MgAlCrO4 in P4122, tetragonal was studied in r²SCAN+U, where its unit cell volume equals 272.4 Å³ and its number of atoms in the cell equals 28.
Ba2HfSe4 in I4/mmm, tetragonal was studied in WC, where its cell volume (Z = 2) equals 424.8 Å³ and its volume per atom equals 30.34 Å³.
Within r2SCAN, Cu3Sn in P63/mmc is found to have a cell volume (Z = 2) of 112.8 Å³.
Within r²SCAN+U, VO2 in I4/m is found to have a volume of the conventional unit cell (Z = 8) of 272.2 Å³.
In3GaAs2Sb2 in Pmm2, orthorhombic was studied in r2SCAN, where its cell volume (8 atoms) equals 242.0 Å³.
Within PBEsol, tetragonal MoB is found to have a conventional cell volume of 162.5 Å³, a number of atoms in the cell of 16 and a volume per atom of 10.16 Å³.
hexagonal VSi2 was studied in SCAN+rVV10, where its unit-cell volume (Z = 3) equals 112.0 Å³.
Within MS2, fcc Pd is found to have a conventional cell volume of 58.64 Å³ and a number of atoms in the cell of 4.
CsCl-type MnZn was studied in MACE-MPA-0 (machine-learned potential), where its unit cell volume equals 27.46 Å³ and its number of atoms in the cell equals 2.
TiNbGe in P4/nmm, tetragonal was studied in PET-OMat-S (machine-learned potential), where its conventional cell volume equals 99.46 Å³ and its number of atoms in the cell equals 6.
Within r2SCAN, Ca6AsNSb2 in Fm-3m, cubic is found to have a cell volume (Z = 4) of 1093 Å³.
Tm2Te5 in Cmcm, orthorhombic was studied in r²SCAN+rVV10, where its volume of the unit cell (Z = 4) equals 808.4 Å³.
Cu2ZnSnSTe3 in Cm, monoclinic was studied in MACE-MPA-0 (machine-learned potential), where its unit-cell volume (Z = 2) equals 434.3 Å³ and its volume per atom equals 27.15 Å³.
Within SOGGA11, Ti5Sn in Cmmm is found to have a cell volume (Z = 2) of 225.4 Å³.
Within PBEsol, GeSi5 in Imm2 is found to have a unit cell volume of 245.4 Å³ and a number of atoms in the cell of 12.
Within r2SCAN, MgAu2In in Fm-3m, cubic is found to have a unit cell volume (Z = 4) of 298.4 Å³ and a volume per atom of 18.65 Å³.
Cs2LiCr3F10 in C2/m, monoclinic was studied in r²SCAN+U, where its volume of the unit cell (32 atoms) equals 499.5 Å³ and its volume per atom equals 15.61 Å³.
Within PBE, MgZnO2 in Cmmm, orthorhombic is found to have a conventional cell volume of 205.3 Å³ and a number of formula units Z of 4.
K2O2 in C2/m, monoclinic was studied in r²SCAN+rVV10, where its conventional cell volume (24 atoms) equals 442.8 Å³.
FePt2Mn in Pmmm was studied in PET-OMat-S (machine-learned potential) (remark: not the ground state), where its unit cell volume (4 atoms) equals 57.80 Å³.
Ag5PdSn2 in R3m was studied in HSE06, where its cell volume V (hexagonal axes) equals 444.0 Å³, its number of atoms in the cell equals 24 and its volume per atom equals 18.50 Å³.
PbSO4 in I-42m, tetragonal was studied in r²SCANh, where its unit cell volume (Z = 2) equals 176.4 Å³.
Within vdW-DF, MoTi3CN in Amm2, orthorhombic is found to have a unit cell volume (Z = 2) of 156.9 Å³.
Within PBE, delta′-NbN is found to have a volume of the conventional unit cell of 43.65 Å³ and a number of atoms in the cell of 4.
Within r2SCAN, Sc3CAs in Cmcm, orthorhombic is found to have a volume of the conventional unit cell (20 atoms) of 346.5 Å³.
Within PET-MAD-S 1.6 (machine-learned potential), NbRuO4 in Cmmm, orthorhombic is found to have a unit cell volume of 133.6 Å³ and a number of formula units Z of 2.
Within PET-OMat-S (machine-learned potential), Y3Sc2InN6 in P3m1 is found to have a conventional cell volume (Z = 1) of 160.2 Å³ and a volume per atom of 13.35 Å³.
CdZnMoWO8 in P2, monoclinic was studied in PET-MAD-S 1.6 (machine-learned potential), where its unit cell volume equals 140.5 Å³ and its number of formula units Z equals 1.
Gd2Ir11B4 in C2/m, monoclinic was studied in r2SCAN, where its unit-cell volume (34 atoms) equals 474.3 Å³ and its volume per atom equals 13.95 Å³.
Zr2CrMnFe2 in C2/m, monoclinic was studied in r2SCAN (remark: doubtful), where its cell volume (Z = 2) equals 186.4 Å³.
Within PET-OMat-S+D3(BJ) (machine-learned potential), HfGe2N4 in Fd-3m, cubic is found to have a unit-cell volume of 629.2 Å³ and a number of formula units Z of 8.
Within PBE, cubic SrHfO3 is found to have a volume of the conventional unit cell (Z = 1) of 70.88 Å³ and a volume per atom of 14.18 Å³.